Computed values

| Crystal | Symmetry | Method | Result |
|---|---|---|---|
| La3Pd7Ge4 | #12 | r2SCAN | average Bader volume of La 20.5 Å3; average Bader volume of Pd 19.6 Å3; average Bader volume of Ge 17.5 Å3 |
| NiCu2Zn5 | #139 | r2SCAN | average Bader volume of Ni 13.1 Å3; average Bader volume of Cu 12.5 Å3; average Bader volume of Zn 12.4 Å3 |
| Sn7F16 | #15 | r2SCAN+rVV10 | average Bader volume of Sn 20.7 Å3; average Bader volume of F 14.7 Å3 |
| TaNb2Sn | #131 | r2SCAN | average Bader volume of Ta 18.1 Å3; average Bader volume of Nb 17.2 Å3; average Bader volume of Sn 21.9 Å3 |
| sodium cuprate(III) | #12 | r2SCAN | average Bader volume of Na 7.8 Å3; average Bader volume of Cu 10.1 Å3; average Bader volume of O 13.8 Å3 |
| Ba2AlNpS6 | #225 | r2SCAN | average Bader volume of Ba 27.2 Å3; average Bader volume of Al 4.5 Å3; average Bader volume of Np 17.4 Å3; average Bader volume of S 28.0 Å3 |
| SrAsS3 | #1 | r2SCAN+rVV10 | average Bader volume of Sr 19.9 Å3; average Bader volume of As 18.2 Å3; average Bader volume of S 32.4 Å3 |
| PdPt2B | #63 | r2SCAN | average Bader volume of Pd 14.8 Å3; average Bader volume of Pt 16.4 Å3; average Bader volume of B 5.9 Å3 |